Calculated properties

Ga2Fr2As2Se (C2/m, No. 12); HSE06 hybrid DFT; calculated bandgap energy 1.05 eV
FeP4 (C2/c, No. 15); HSE06 hybrid DFT; calculated bandgap energy 1.59 eV [observed: FeP4 (monoclinic, P21/c): band gap 0.32 eV (300 K, thermal gap, twice the resistivity activation energy, resistivity vs temperature)]
SrZrPI (R3m), (11-20) surface, 4.0 Å film; rMS-RPBEl; calculated bandgap energy 0.18 eV
Sr4RhNbO8 (Cmmm); HSE06 hybrid DFT; calculated bandgap energy 3.26 eV
NbAlPb2O6 (P4/mmm, No. 123); HSE06 hybrid DFT; calculated bandgap energy 1.82 eV
AgBe4SbO7 (P63mc); r2SCAN meta-GGA; calculated bandgap energy 3.03 eV
MoNbSi4C6 (P3m1, No. 156); HSE06 hybrid DFT; calculated bandgap energy 0.00 eV
CdPbCaO2Cl2 (Cm, No. 8); HSE06 hybrid DFT; calculated bandgap energy 4.04 eV